Within PBEsol with the coupling to phonons, LuSc3Mo4C8 in No. 164 is found to have a Sommerfeld coefficient of 54.24 mJ/(mol K²). Sr2Ag5Ga5 in No. 47 was studied in PBEsol with the coupling to phonons, where its Sommerfeld coefficient equals 16.74 mJ/(mol K²). Within PBEsol with the coupling to phonons, Ti6O in P-31c is found to have a Sommerfeld coefficient of 15.27 mJ/(mol K²). Within PBEsol with the coupling to phonons, Nb4SiC2 in No. 63 is found to have a Sommerfeld coefficient of 9.13 mJ/(mol K²). Within PBEsol with the coupling to phonons, AgCd5 in No. 8 is found to have a Sommerfeld coefficient of 3.79 mJ/(mol K²).